First-principles data

MoFeGe (F-43m)
functional: DFT-r2SCAN
mean phonon frequency (Mo): 208 cm-1
mean phonon frequency (Fe): 278 cm-1
mean phonon frequency (Ge): 207 cm-1

CrNi3Rh12 (#123)
functional: DFT-r2SCAN
states at the Fermi level per eV per atom of its element (Cr 3d): 0.68
states at the Fermi level per eV per atom of its element (Ni 3d): 0.73
states at the Fermi level per eV per atom of its element (Rh 4d): 0.90